Simulation summary

Q: What does PBE give for tetragonal Ni2BaAs2 (I4/mmm, No. 139)?
A: The cell volume V is 205.0 Å³ and the number of formula units Z is 2.

Task: estimate the PBEsol result for ordered GaP0.25As0.25Sb0.5 (R3m, No. 160).
Answer: cell volume V (hexagonal axes) 597.9 Å³ and number of atoms in the cell 24

Task: estimate the mBEEF result for LuLaP2 (P4/mmm, No. 123).
Answer: cell volume V 98.41 Å³ and number of atoms in the cell 4

Q: What does r2SCAN give for FeInCu2Se4 (I-42m, No. 121)?
A: The cell volume V (16 atoms) is 366.1 Å³.

Q: What does r2SCAN give for YAl2 (Fd-3m)?
A: The cell volume V is 484.1 Å³ and the number of formula units Z is 8.

Task: estimate the SevenNet-l3i5 (machine-learned potential) result for CuIn5Se8 (F-43m).
Answer: cell volume V 1483 Å³ and number of atoms in the cell 56

Task: estimate the optB88-vdW result for rhombohedral FeBiO3.
Answer: cell volume V (hexagonal axes) 375.9 Å³ and number of formula units Z 6

Q: What does PET-OMat-S (machine-learned potential) give for ScGaN2 (P3m1)?
A: The cell volume V is 52.92 Å³ and the number of formula units Z is 1.

Task: estimate the r2SCAN result for Pt6CrSb (P4/mmm, No. 123).
Answer: cell volume V 125.9 Å³ and number of atoms in the cell 8

Q: What does r2SCAN+U give for Mn3Tl2F12 (R-3m, No. 166)?
A: The cell volume V (hexagonal axes) is 769.6 Å³ and the number of formula units Z is 3.

Task: estimate the PET-MAD-S 1.6+D3(BJ) (machine-learned potential) result for MoSeTe (P3m1, No. 156).
Answer: cell volume V (12 atoms) 276.3 Å³

Task: estimate the PBEsol result for ordered AlP0.25As0.75 (Amm2, No. 38).
Answer: cell volume V (16 atoms) 355.5 Å³